Calculated properties

- Rb3LuF6 (I4/mmm): r2SCAN+rVV10 unit cell volume (Z = 2) 442.0 Å³
- Fr2KErCl6 (Fm-3m): r2SCAN+rVV10 cell volume (40 atoms) 1351 Å³
- CrMn2AlB4 (Pmmm): DFT (r2SCAN) unit-cell volume 71.84 Å³, number of atoms in the cell 8
- TiSi3C4 (R3m): DFT (r2SCAN) volume of the unit cell (hexagonal axes, 24 atoms) 264.2 Å³
- neodymium gallium garnet (Nd3Ga5O12): DFT (r2SCAN) cell volume (160 atoms) 1966 Å³
- BaCu2Te2 (I4/mmm): DFT (PBE) conventional cell volume (10 atoms) 261.8 Å³, volume per atom 26.18 Å³
- Ti3AlB (Pm-3m): HSE12 cell volume 75.67 Å³, number of atoms in the cell 5, volume per atom 15.13 Å³
- Ba3Bi2 (P-3m1): DFT (r2SCAN) unit-cell volume 235.0 Å³, number of formula units Z 1
- SrCaMgTeO6 (Cm): hybrid DFT (HSE06) cell volume V (Z = 2) 241.6 Å³
- fluorite ZrO2: B3LYP volume of the conventional unit cell (Z = 4) 133.9 Å³
- Zr3O (P6_322): PET-MAD-S 1.6 (machine-learned potential) volume of the conventional unit cell (Z = 2) 144.1 Å³
- CoPtIr2Ge2Si6 (Pm): PET-OMat-S (machine-learned potential) unit cell volume 188.0 Å³, number of atoms in the cell 12
- GdAuAl4Ge2 (R-3m): DFT (r2SCAN) unit cell volume (hexagonal axes, 24 atoms) 477.8 Å³
- LiNbO3-type LiUO3: r2SCAN+U unit-cell volume (hexagonal axes, 30 atoms) 384.3 Å³, volume per atom 12.81 Å³
- Ir2TiIn (P4/mmm): DFT (r2SCAN) unit cell volume (4 atoms) 63.64 Å³
- ε-Ti2N (P42/mnm): DFT (r2SCAN) unit cell volume 73.62 Å³, number of formula units Z 2
- Pb2LaTaO6 (C2/m): MACE-MPA-0 (machine-learned potential) unit cell volume 316.7 Å³, number of atoms in the cell 20
- NbNi2Zn3 (P4/mmm): HSE12s conventional cell volume 79.24 Å³, number of atoms in the cell 6
- Na2H4InO4Cl (P4/nmm): hybrid DFT (HSE06) cell volume V (Z = 2) 322.6 Å³
- Ta2V2CN3 (Fmm2): DFT (r2SCAN) unit cell volume 316.1 Å³, number of formula units Z 4, volume per atom 9.880 Å³
- RbAuS (Cmcm): r2SCAN+rVV10 unit cell volume 345.7 Å³, number of formula units Z 4
- YAgAs (P-6m2): PET-OMat-S (machine-learned potential) unit-cell volume (3 atoms) 65.24 Å³
- BaB2O4 (P212121): DFT (r2SCAN) unit cell volume 359.8 Å³, number of atoms in the cell 28, volume per atom 12.85 Å³
- M'-type TmTaO4: DFT (r2SCAN) cell volume (12 atoms) 142.1 Å³